Simulation summary

Crystal, Symmetry, Method, Electronic specific-heat coefficient γ [mJ/(mol K²)]
Cu3AsS4, Pc, PBEsol+DMFT, 14.712